Computed values

GeSi [Pmma, no. 51] | HSE06 | ΔE relative to the P4322 configuration: -0.093 meV per atom